| Crystal | Symmetry | Functional | Calculated energy band gap [eV] |
|---|---|---|---|
| AgHgBr3 | Cmc21 | HSE06 hybrid DFT | 2.01 |